First-principles data

Q: What does r2SCAN+rVV10 give for triclinic AgAlBrCl₃ in #1?
A: The normalized first moment of the occupied Cl 3p projected density of states about the VBM is -2.53 eV.

Q: What does DFT (r2SCAN) give for the (010) surface of InAl4As2Sb3 in Cm (6.4 Å film)?
A: The computed min. direct gap is 0.747 eV.

Q: What does DFT (r2SCAN) give for monoclinic La₈RuAg₂ in #12?
A: The optical reflectivity R at 450 nm is 57 %, the optical reflectivity R at 550 nm is 62 %, the optical reflectivity R at 633 nm is 63 % and the optical reflectivity R at 650 nm is 63 %.

Task: estimate the DFT (r2SCAN) result for La2Co3Ni in R-3m.
Answer: nickel 3d occupation number per atom 8.9 and band center ε_3d − EF of occupied Ni states -2.00 eV